With PBEsol, we obtain for Al3BN2As2 in Cm a lowest optical phonon at the zone centre (negative if imaginary) of 87.26 cm⁻¹.

Calculations on Ge3S2Te in P-3m1 with PET-MAD-S 1.6 (machine-learned potential) yield a lowest optical phonon at the zone centre (negative if imaginary) of -139.8 cm⁻¹.

With PET-OMAD-S (machine-learned potential), we obtain for In2GaAlP3Sb in Cm ((001) in-plane biaxial strain of +2%) a lowest optical phonon at the zone centre (negative if imaginary) of 58.07 cm⁻¹.

Calculations on RuPd5 in P-62m (-1.5% uniaxial strain parallel to [11-20]) with r²SCAN yield a lowest optical phonon at the zone centre (negative if imaginary) of 87.12 cm⁻¹.

Calculations on rhombohedral Sb2Te3 (+1.6% strain along [1-100], no Poisson relaxation) with r²SCAN+D3(BJ) yield a lowest optical phonon at the zone centre (negative if imaginary) of 46.31 cm⁻¹.

Calculations on CaC2-type YC2 (-2% uniaxial strain parallel to [110]) with HSE06 yield a lowest optical phonon at the zone centre (negative if imaginary) of 320.2 cm⁻¹.

With r²SCAN+D3(BJ)-ATM, we obtain for Ba2ScAuO4 in P4/mmm (at the lattice parameters of Ba2ScAgO4) a lowest optical phonon at the zone centre (negative if imaginary) of 72.09 cm⁻¹, a mean electronic relative permittivity of 4.514, a long-wavelength refractive index (mean over directions) of 2.125 and a birefringence (extraordinary less ordinary index) of 0.128.

Calculations on LuYTl2Te3S in Pm with PET-MAD-S 1.6 (machine-learned potential) yield a lowest optical phonon at the zone centre (negative if imaginary) of 25.50 cm⁻¹.

With r²SCAN, we obtain for Ga2Al3Bi5 in I-4m2 a lowest optical phonon at the zone centre (negative if imaginary) of 34.99 cm⁻¹.

With r²SCAN, we obtain for GaIn4P2As3 in Imm2 a lowest optical phonon at the zone centre (negative if imaginary) of 46.46 cm⁻¹.

Calculations on NaLi3Be2S4 in Cm (at 8 GPa) with HSE06 yield a lowest optical phonon at the zone centre (negative if imaginary) of 154.0 cm⁻¹.

With PBEsol, we obtain for Zr6NiGa2 in P-62m (at 4 GPa) a lowest optical phonon at the zone centre (negative if imaginary) of 108.4 cm⁻¹.

Calculations on InSnTe3 in P-31m with HSE06+D3(BJ) yield a lowest optical phonon at the zone centre (negative if imaginary) of 28.54 cm⁻¹.

Calculations on ZnVGe in P4/nmm with SevenNet-l3i5 (machine-learned potential) yield a lowest optical phonon at the zone centre (negative if imaginary) of 78.18 cm⁻¹.

With PET-OMAD-S (machine-learned potential), we obtain for Ag2CaPbBr6 in R3 (at the lattice parameters of Na2CaPbBr6) a lowest optical phonon at the zone centre (negative if imaginary) of 27.52 cm⁻¹.

Calculations on Ta2V2WMn in P4mm with PET-OMat-S (machine-learned potential) yield a lowest optical phonon at the zone centre (negative if imaginary) of 63.90 cm⁻¹.